Simulation summary

| Crystal | Space group | System | Functional | Electronic heat capacity coefficient γ [mJ/(mol K²)] |
|---|---|---|---|---|
| FeGa4Al | I4/mcm | +2% uniaxial strain along [110] | PBEsol+DMFT | 15.792 |